Computed values

PBEsol gives Cu3IrTa4 in #47 a volume of the conventional unit cell (Z = 1) of 118.5 Å³.